Compound & Symmetry & Functional & Volume [Å³ per atom] \\
\hline
monoclinic Y$_2$Pt & C2/m & DFT-r2SCAN & 26.3 \\
hexagonal BaPdBi & P6$_3$/mmc & r2SCAN+rVV10 & 31.2 \\
YPd2Al5 & Immm & DFT-r2SCAN & 17.7 \\
orthorhombic AuTaTe$_5$ & Cmcm & r2SCAN+rVV10 & 29.5 \\
tetragonal GeSnO$_2$I$_2$ & P4mm & r2SCAN+rVV10 & 22.1 \\
monoclinic SrCa$_2$Te$_2$Se & C2/m & DFT-r2SCAN & 32.0 \\
tetragonal NiPt$_4$ & I4/m & DFT-r2SCAN & 14.5 \\
orthorhombic KNaBi$_2$Ti$_4$O$_{12}$ & Amm2 & DFT-r2SCAN & 12.8 \\
orthorhombic RaAl$_4$S$_7$ & Pmn2$_1$ & DFT-r2SCAN & 23.4 \\
orthorhombic Hf$_3$ZnN & Cmcm & DFT-r2SCAN & 16.3 \\
SnCd4SeTe4 & R3m & DFT-PBEsol & 34.6 \\
rhombohedral CaAg$_3$F$_{12}$ & R$\bar{3}$c & DFT-r2SCAN & 16.6 \\
tetragonal Pt$_5$CuP & P4/mmm & DFT (LDA) & 14.3 \\
tetragonal HfPd$_2$In & P4/mmm & HSE12s & 18.2 \\
monoclinic MgCd$_3$Hg$_2$Te$_6$ & C2 & DFT-HSE06 & 35.1 \\
orthorhombic Cd$_6$TeSe$_5$ & Pmm2 & r2SCAN+rVV10 & 29.3 \\